DFT results

Q: What does r2SCAN+U shifted to the HSE06 gap give for ZnMn2O4 in I41/a?
A: The ordinary refractive index at 589 nm is 2.24 and the index of refraction along c at a wavelength of 589 nm is 2.49.
In experiments on ZnMn2O4 (hetaerolite, I41/amd), the refractive index is 2.34 (at 589 nm, in the basal plane) and the refractive index is 2.14 (at 589 nm, along c).

Task: estimate the r²SCAN result for orthorhombic TaNb5 in Cmmm.
Answer: volume 18.0 Å3/atom

Task: estimate the GGA-PBEsol result for tetragonal CaMg3Zn in I4mm.
Answer: mean density of states in a window of roughly ±0.2 eV centred on EF 0.613 states/eV per atom, unscreened plasma energy averaged over polarisation directions 6.348 eV, Drude ħω_p (ab-plane component) 6.429 eV, intraband plasma frequency ωp (E ∥ c) 6.183 eV, direction-averaged ρλ 10.16 10⁻¹⁶ Ω m² and (ρλ)_ab 10.03 10⁻¹⁶ Ω m²

Q: What does r2SCAN+SOC give for Co2FeSi in P4/mmm?
A: The μ_orb of Si (spins ∥ c) is -0.002 μ_B and the Si orbital moment for magnetization along the a axis is -0.002 μ_B.